Computed values

According to r2SCAN shifted to the HSE06 gap, rhombohedral IrRbS2 [No. 166] has a theoretical onset–gap separation (E_onset − E_gap) of 0.23 eV, a direct optical absorption onset E_onset at 10 μm⁻¹ of 2.98 eV, an α_dir(589 nm) of 0.00 per μm and an ideal solar conversion efficiency of a 0.5 micron thick PV cell without phonon-assisted absorption of 10.9 %.

According to r2SCAN+rVV10, triclinic C6H10N4O8S2Zn [No. 2] has a theoretical minimum vertical gap between the valence and conduction bands of 5.19 eV.

According to r2SCAN+rVV10, a film of orthorhombic BaAg2(011) on tetragonal FePt(101) has a work of separation per unit area of 1.93 J m⁻², a shortest nearest-neighbor distance across the interface of 2.61 Å and a contact potential of -2.45 eV.

According to r2SCAN, beta-SrCN2 (at a temperature of 300 K) has a percentage ratio of third-order to harmonic forces under classical thermal sampling of 17.

According to r2SCAN+rVV10, Mg2CdZnO4 [Pmmm] has a lowest Γ-point phonon frequency excluding acoustic modes (imaginary reported as negative) of 128.4 1/cm.

At the r2SCAN level, monoclinic Mg2Ag3P5O16 [No. 13] shows a mean Bader atomic volume of silver of 20.6 Å3, a mean Bader atomic volume of magnesium of 4.7 Å3, a mean Bader atomic volume of phosphorus of 2.8 Å3 and a mean Bader atomic volume of oxygen of 15.1 Å3.

At the r2SCAN level, crystalline CdNb on amorphous ZrO2 with 2 O/nm² between them (remark: a learned potential made the glass) shows a separated-electrode WF of 4.296 eV and a W_sep (unrelaxed) of 2.471 J m⁻².

At the r2SCAN level, trigonal Na2KH3 [No. 164] shows a principal EFG component V_zz at the K site of -2.72 ×10²¹ V/m², a (V_xx − V_yy)/V_zz at the K site of 0.00, a K quadrupolar coupling constant C_Q (absolute value) of 3.97 MHz, a max. NQR freq. (K) of 1.98 MHz, a principal EFG component V_zz at the Na site of 0.29 ×10²¹ V/m² and a (V_xx − V_yy)/V_zz at the Na site of 0.00.